{"compound": "Mg2SSe", "space_group": "R-3m", "method": "r2SCAN meta-GGA", "thermal expansion contribution to the band gap temperature coefficient at room temperature [meV/K]": -0.08, "lattice expansion contribution to the zero-point renormalization of the band gap [meV]": -12, "thermal expansion contribution to the band gap renormalization at room temperature (including zero-point expansion) [meV]": -27}
{"compound": "orthorhombic zinc silicon nitride", "method": "r2SCAN meta-GGA", "rate of change of band-gap energy with temperature at room temperature [meV/K]": -0.52, "zero-point renormalization of the band gap [meV]": -389, "E_g(300 K) − E_g(static lattice) [meV]": -468, "change in band gap from 0 to 300 K [meV]": -79, "average high-frequency dielectric constant ε_∞": 4.80}
{"compound": "As4SiSnZn2", "space_group": "I-4", "method": "r2SCAN meta-GGA", "rate of change of band-gap energy with temperature at room temperature [meV/K]": -0.37, "zero-point renormalization of the band gap [meV]": -61, "E_g(300 K) − E_g(static lattice) [meV]": -135, "change in band gap from 0 to 300 K [meV]": -74, "average high-frequency dielectric constant ε_∞": 12.10}
{"compound": "Ba2TiO4", "space_group": "P21/c", "method": "r2SCAN meta-GGA", "thermal expansion contribution to the band gap temperature coefficient at room temperature [meV/K]": -0.14, "lattice expansion contribution to the zero-point renormalization of the band gap [meV]": -17, "thermal expansion contribution to the band gap renormalization at room temperature (including zero-point expansion) [meV]": -44}